Computed values

BaAgAu2In (#119) by r2SCAN meta-GGA -> mean interband ε2 from 800 to 2500 nm 36
AuScSnS3 (Pnma) by r2SCAN shifted to the HSE06 gap -> calculated onset above band gap 1.06 eV, onset of direct absorption at 10 per μm 1.84 eV, direct absorption at 589 nm 20 per μm, efficiency of an ideal solar cell 0.5 μm thick by direct absorption 6.5 %
amorphous Si79H21 at 2.191 g/cm³ by r2SCAN+rVV10 (remark: a learned potential made the glass) -> Young's modulus 95.163 GPa, mean coordination 3.978, mean bond length 2.339 Å, formation energy 0.228 eV/atom, pressure 2.364 GPa
a-HfO2–TiO2–Al2O3 (55.1 mol% HfO2, 32.6 mol% TiO2, 12.4 mol% Al2O3) by r2SCAN+rVV10 (remark: a learned potential made the glass) -> Cahill-Pohl minimum thermal conductivity at 300 K 1.1 W/(m K), Cahill-Pohl minimum thermal conductivity at high temperature 1.2 W/(m K), longitudinal speed of sound 5.47 km/s, transverse speed of sound 2.85 km/s
HfGeCl6 (R3) by r2SCAN meta-GGA -> formation energy -1.66 eV per atom
Rb2BiPaO6 (#225) by r2SCAN meta-GGA -> energy above hull 0.0 meV/atom, cohesive energy 5.05 eV/atom, density 7.41 g/cm³, formation energy with spin-orbit coupling -2.295 eV/atom
Ba2GaSbS5 (#62), 121Sb nuclear gamma resonance (NGR) spectrum by r2SCAN+rVV10 -> isomer shift against InSb (Sb) -5.41 mm/s, quadrupole coupling (Sb) 10.70 mm/s, field gradient Vzz (Sb) -24.4 ×10²¹ V/m², field gradient's asymmetry (Sb) 0.49
Rb2PoCl6 (#87) by GGA-PBEsol -> static dielectric constant 8.0
ordered Sn0.3Si0.7 (#119) by AM05+SOC (remark: doubtful: it includes the strain energy of another functional's geometry) -> formation energy 0.13 eV per atom
P-43m Cu3NbS4(110) on R-3m KLaS2(0001) by r2SCAN+rVV10 -> shortest distance across 2.16 Å
Ba7H12I2 (P-6) by r2SCAN meta-GGA -> nearest neighbours (Ba–H) 2.56 Å, nearest neighbours (Ba–I) 3.53 Å, nearest neighbours (H–I) 3.55 Å
Zr2Si (#140), Si-site Cr (Cr_Si), 1 in 8 by r2SCAN+rVV10 -> substitution energy 4.04 eV